crystal  space group  theory  result
hexagonal Sc2SbTe  P6_3/mmc  r2SCAN  λ⟨ω²⟩ (r2SCAN) 114 meV²; Allen-Dynes logarithmic average frequency ωln calculated with the r2SCAN functional 17.6 meV; thermodynamic critical field Hc at 0 K 0 mT
orthorhombic Ho3S4  Cmmm  r2SCAN  λ⟨ω²⟩ (r2SCAN) 125 meV²; electron-phonon-coupling-weighted log-average phonon energy 17.2 meV